| crystal | space group | theory | lowest optical phonon at the zone centre (negative if imaginary) [cm⁻¹] |
|---|---|---|---|
| Ti₂FeB₆ | No. 166 | PET-OMat-S (machine-learned potential) | 147.9 |